First-principles data

With r2SCAN, we obtain for BaGa(BO3)F2 [P63/m] a VB1–VB2 splitting of 0.00 eV.
Calculations on InVO4 (indium orthovanadate) [Cmcm, no. 63] (600 K) with r2SCAN yield a 3rd-order/2nd-order force ratio in percent for thermal displacements with classical statistics of 20, a four-phonon percentage of the total scattering rate of heat-carrying phonons of 13 and a coherence contribution to lattice thermal conductivity in percent of 6.
Calculations on ZrV2WN2 [P21/m, no. 11] with PBEsol yield a calculated energy band gap of 0.00 eV.
With r2SCAN, we obtain for Sc3Zn2Al [Cmmm, no. 65] a calculated energy band gap of 0.00 eV.